First-principles data

Crystal	Symmetry	Functional	Result
tetragonal ZrTi$_{2}$In	P4/mmm	r²SCAN	magnon energy bandwidth 218 meV; spin-wave velocity v$_{sw}$ (maximum) 54 km s⁻¹
Sr4Fe3InO12	Im-3m	r²SCAN	magnon energy bandwidth 224 meV